DFT results

When ordered In0.75Ga0.25P in P3m1 is calculated with r2SCAN meta-GGA, the volumetric mass density is 4.581 g/cc, the average nearest-neighbour interatomic distance is 2.481 angstrom, the a-axis lattice constant is 4.087 angstrom, the unit-cell parameter c is 13.49 angstrom and the mean bond length between the P site and its 4 nearest neighbours is 2.512 angstrom. When ordered Zr0.75Ti0.25O2 in I-42m is calculated with r2SCAN meta-GGA, the volumetric mass density is 5.61 g/cc, the E_compound − E_competing phases is 22 meV/atom and the atomisation energy per atom is 7.32 eV atom⁻¹. We ran r2SCAN meta-GGA on Co4LaB in P6/mmm and found that its volumetric mass density is 8.20 g/cc, its E_compound − E_competing phases is 96 meV/atom, its atomisation energy per atom is 4.94 eV atom⁻¹ and its DOS at the Fermi level is 0.56 per eV per atom. When melt-quenched amorphous In2O3–ZnO–SiO2 (44.9 mol% In2O3, 36.2 mol% ZnO, 18.8 mol% SiO2) is calculated with r²SCAN+rVV10 (remark: a learned potential made the glass), the specific mass is 5.98 g/cc. We ran r2SCAN meta-GGA on Ir2PtCoSi4 in Pm and found that its volumetric mass density is 11.29 g/cc, its average nearest-neighbour interatomic distance is 2.357 angstrom, its a-axis lattice constant is 5.413 angstrom, its unit-cell parameter b is 3.356 angstrom, its unit-cell parameter c is 6.082 angstrom and its angle β between the conventional lattice vectors a and c is 90.39 degrees. We ran r2SCAN meta-GGA on MgLiO in P-3m1 and found that its volumetric mass density is 1.86 g/cc, its E_compound − E_competing phases is 195 meV/atom, its atomisation energy per atom is 3.84 eV atom⁻¹ and its DOS at the Fermi level is 0.13 per eV per atom. When TiLiO2 in I4_1/amd is calculated with r²SCAN+rVV10, the volumetric mass density is 4.22 g/cc, the E_compound − E_competing phases is -21 meV/atom, the atomisation energy per atom is 5.98 eV atom⁻¹ and the DOS at the Fermi level is 0.25 per eV per atom. Measurements on TiLiO2 (Fm-3m) find a density of 3.8 g/cm³ (powder, cubic, disordered Li and Ti). When Ni2SbTe in P-6m2 is calculated with DFT-LDA, the volumetric mass density is 9.05 g/cc, the E_compound − E_competing phases is 9 meV/atom and the DOS at the Fermi level is 0.58 per eV per atom. When orthorhombic mercury monoxide is calculated with r2SCAN meta-GGA, the volumetric mass density is 10.74 g/cc and the atomisation energy per atom is 2.05 eV atom⁻¹. In experiments on it, the density is 11.14 g/cm³ (298 K) and the cohesive energy is 401.32 kJ/mol (298 K). We ran r²SCAN+rVV10 on melt-quenched amorphous HfO2-doped ZrO2 (10 mol% HfO2) (remark: a learned potential made the glass) and found that its gravimetric density is 5.982 g/cc, its E-modulus is 147.738 GPa, its mean cation coordination number is 6.625, its average bond length is 2.134 angstrom and its energy of formation is -3.675 eV atom⁻¹. When Sc2CaSi2 in P4/mbm is calculated with r2SCAN meta-GGA, the volumetric mass density is 2.93 g/cc, the E_compound − E_competing phases is 193 meV/atom, the atomisation energy per atom is 4.45 eV atom⁻¹ and the DOS at the Fermi level is 0.57 per eV per atom. We ran r2SCAN meta-GGA on a-Zr60Co15Mo13Al12 (remark: a learned potential made the glass) and found that its gravimetric density is 6.807 g/cc, its mean coordination number ⟨r⟩ is 12.323, its average bond length is 3.023 angstrom and its energy of formation is -0.062 eV atom⁻¹. When Pb4MgSe4S in Immm is calculated with DFT (PBEsol), the volumetric mass density is 7.541 g/cc, the average nearest-neighbour interatomic distance is 2.880 angstrom, the a-axis lattice constant is 4.149 angstrom, the unit-cell parameter b is 6.028 angstrom, the unit-cell parameter c is 21.15 angstrom and the average distance between S and its 6 nearest neighbours is 2.917 angstrom. When Al4GaFe7 in P-3m1 is calculated with r2SCAN meta-GGA, the volumetric mass density is 6.27 g/cc, the E_compound − E_competing phases is 48 meV/atom, the atomisation energy per atom is 4.33 eV atom⁻¹ and the DOS at the Fermi level is 0.66 per eV per atom. When ZnAu2NiBa8 in P2/m is calculated with r2SCAN meta-GGA, the volumetric mass density is 4.63 g/cc. When amorphous Hf57Si35Ta8 oxide is calculated with r²SCAN+rVV10 (remark: a learned potential made the glass), the gravimetric density is 6.690 g/cc, the E-modulus is 106.107 GPa, the mean cation coordination number is 5.365, the average bond length is 1.965 angstrom and the energy of formation is -3.364 eV atom⁻¹. When DyVO4 in Pbcn is calculated with r2SCAN meta-GGA, the volumetric mass density is 6.32 g/cc and the E_compound − E_competing phases is 45 meV/atom. We ran r²SCAN+U+rVV10 on potassium tetrachloridoferrate(III) (KFeCl4) in Pnna and found that its volumetric mass density is 2.35 g/cc and its E_compound − E_competing phases is -37 meV/atom. When Al5La9S21 in R3 is calculated with HSE06 hybrid DFT, the volumetric mass density is 4.18 g/cc and the E_compound − E_competing phases is -12 meV/atom. When Cu3BaO4 in Cmmm is calculated with r²SCAN+U, the volumetric mass density is 5.44 g/cc and the E_compound − E_competing phases is 9 meV/atom. When ZnAlBO4 in Pnma is calculated with DFT (PBEsol), the volumetric mass density is 4.51 g/cc and the E_compound − E_competing phases is 44 meV/atom. We ran r2SCAN meta-GGA on FeSr2O2F2 in I4/mmm and found that its volumetric mass density is 4.856 g/cc, its average nearest-neighbour interatomic distance is 2.273 angstrom, its a-axis lattice constant is 3.999 angstrom, its unit-cell parameter c is 12.87 angstrom and its mean bond length between the Fe site and its 4 nearest neighbours is 2.000 angstrom. When Ta2FeCu3Cs6Se4S8 in Fddd is calculated with r2SCAN meta-GGA, the volumetric mass density is 4.34 g/cc, the E_compound − E_competing phases is 31 meV/atom, the atomisation energy per atom is 4.06 eV atom⁻¹ and the DOS at the Fermi level is 0.16 per eV per atom. When melt-quenched amorphous TiO2–PbO (64 mol% TiO2, 36 mol% PbO) is calculated with r²SCAN+rVV10 (remark: a learned potential made the glass), the gravimetric density is 5.863 g/cc, the E-modulus is 69.5 GPa, the mean cation coordination number is 5.56, the average bond length is 2.160 angstrom and the energy of formation is -2.77 eV atom⁻¹. When VFe2Se3 in P2_1/m is calculated with r²SCAN+rVV10, the volumetric mass density is 5.48 g/cc, the E_compound − E_competing phases is 41 meV/atom and the atomisation energy per atom is 4.40 eV atom⁻¹. We ran r2SCAN meta-GGA on Nb3CaBa4O12 in Im-3m and found that its volumetric mass density is 6.10 g/cc. We ran DFT (PBEsol) on dhcp cobalt metal and found that its volumetric mass density is 9.446 g/cc, its average nearest-neighbour interatomic distance is 2.440 angstrom, its a-axis lattice constant is 2.454 angstrom, its unit-cell parameter c is 7.948 angstrom and its mean bond length between the Co site and its 12 nearest neighbours is 2.447 angstrom. As measured, Co (α, hexagonal, P63/mmc) has a density of 8.9 g/cm³. We ran r2SCAN meta-GGA on IrSmSb in Pnma and found that its volumetric mass density is 11.72 g/cc, its E_compound − E_competing phases is -10 meV/atom and its DOS at the Fermi level is 0.46 per eV per atom. We ran r²SCAN+U on copper monoxide (CuO) in P4_2/mmc and found that its volumetric mass density is 6.11 g/cc and its E_compound − E_competing phases is 9 meV/atom. Experimentally, CuO (C2/c) has a density of 6.4 g/cm³ (293 to 298 K). We ran r²SCAN+rVV10 on Mg5O9H8 in P-3m1 and found that its volumetric mass density is 2.58 g/cc, its E_compound − E_competing phases is 10 meV/atom and its atomisation energy per atom is 4.43 eV atom⁻¹. We ran r2SCAN meta-GGA on AuGeTe in P2_13 and found that its volumetric mass density is 9.35 g/cc, its E_compound − E_competing phases is 38 meV/atom, its atomisation energy per atom is 3.22 eV atom⁻¹ and its DOS at the Fermi level is 0.43 per eV per atom. When Al4CoFe3 in P4/mmm is calculated with r2SCAN meta-GGA, the volumetric mass density is 5.66 g/cc, the E_compound − E_competing phases is 43 meV/atom, the atomisation energy per atom is 4.41 eV atom⁻¹ and the DOS at the Fermi level is 0.22 per eV per atom.